Computed values

scheelite-type LuVO4 in I41/a, (112) surface, ending in O over 2 O | r2SCAN meta-GGA | occupied surface-state energy referenced to the valence band top: 0.28 eV | direction-averaged surface stress (tensile positive): 1.0 N/m
aragonite-type BaCO3(100), outermost layer CO3, subsurface 2 Ba | r2SCAN meta-GGA | occupied surface-state energy referenced to the valence band top: 0.44 eV | direction-averaged surface stress (tensile positive): 0.1 N/m
CrWF6(10-14) in R-3, no. 148, outermost layer F, subsurface F and CrWF2 | r2SCAN+U | occupied surface-state energy referenced to the valence band top: 0.54 eV | onset of empty surface states below the bulk CB edge: 0.13 eV | direction-averaged surface stress (tensile positive): -0.3 N/m
thenardite-type Cd2SiO4(111), outermost layer Cd, subsurface O | r2SCAN meta-GGA | occupied surface-state energy referenced to the valence band top: 0.28 eV | direction-averaged surface stress (tensile positive): 0.4 N/m
MgVO3(010) in Cmcm, no. 63, outermost layer O, subsurface MgV | r2SCAN meta-GGA | occupied surface-state energy referenced to the valence band top: 0.34 eV | direction-averaged surface stress (tensile positive): -1.1 N/m
Ba4In2Te2S5 in P4/mbm, (101) surface, ending in half a plane of S over S and BaInS | r2SCAN+rVV10 | occupied surface-state energy referenced to the valence band top: 0.61 eV | direction-averaged surface stress (tensile positive): 0.3 N/m
SrZrSi2O7(100) in P21/c, no. 14, outermost layer O, subsurface O and Si | r2SCAN meta-GGA | occupied surface-state energy referenced to the valence band top: 1.03 eV | direction-averaged surface stress (tensile positive): 1.3 N/m
HfMoO4(010) in C2/m, no. 12, outermost layer O, subsurface HfMoO2 | r2SCAN+U | occupied surface-state energy referenced to the valence band top: 0.22 eV | onset of empty surface states below the bulk CB edge: 0.13 eV | direction-averaged surface stress (tensile positive): 0.8 N/m
krieselite (Al2GeO4F2), (110) facet, outermost layer half a plane of O, subsurface Al, O, O, GeF2, AlO, AlO, GeF2, O, O, Al and 2 O | r2SCAN meta-GGA | occupied surface-state energy referenced to the valence band top: 0.68 eV | direction-averaged surface stress (tensile positive): 1.3 N/m
cubic K2MnF6(331), outermost layer half a plane of F, subsurface half a plane of KF, half a plane of Mn, half a plane of KF, 2 F, half a plane of F and KF | r2SCAN+U | occupied surface-state energy referenced to the valence band top: 0.53 eV | direction-averaged surface stress (tensile positive): 0.1 N/m
cryolite-type Na3GaF6(001), outermost layer Na, subsurface F | r2SCAN meta-GGA | occupied surface-state energy referenced to the valence band top: 0.29 eV | onset of empty surface states below the bulk CB edge: 0.11 eV | direction-averaged surface stress (tensile positive): -0.1 N/m
Cs2LiLuCl6 in Fm-3m, (110) surface, ending in half a plane of Cl over Cs2LiLuCl2 | r2SCAN+rVV10 | occupied surface-state energy referenced to the valence band top: 0.66 eV | direction-averaged surface stress (tensile positive): 0.1 N/m